Computed values

Formula  Space group  Method  Result
B2 FeRh  Pm-3m  DFT-PBEsol  unit cell volume (Z = 1) 25.62 Å³
Ni<sub>2</sub>MnTa  #119  DFT-PBE  conventional cell volume (Z = 2) 103.8 Å³
Al<sub>4</sub>AgPd<sub>3</sub>Sr<sub>2</sub>  #115  DFT-r2SCAN  unit cell volume 205.0 Å³; number of formula units Z 1
GeSi<sub>2</sub>N<sub>4</sub>  #164  DFT-r2SCAN  unit cell volume (Z = 1) 71.40 Å³